Simulation summary

Calculations on Ti5Ir3 (P4/mmm) with r²SCAN yield an average interband ε₂ between 800 and 2500 nm of 41. In the lab, Bi2Mo3O12 (P21/c) shows a band gap of 2.88 eV. Calculations on monoclinic dibismuth trimolybdenum dodecaoxide (P21/c) (on the r2SCAN structure) with HLE17 yield a calculated electronic band gap of 2.8 eV. With r2SCAN with spin–orbit coupling, we obtain for triclinic C12H18Cl2N2O2 (P-1) a spin splitting ΔE_VB of 0.00 meV, a coefficient α of the SOC-induced valence-band spin splitting of 0.00 eV Å, a conduction-band spin splitting of 0.00 meV and a linear spin-splitting coefficient of the conduction band of 0.00 eV Å. With r²SCAN, we obtain for tetragonal ZrTi2Ge (P42/n) a volume of 19 Å³ per atom.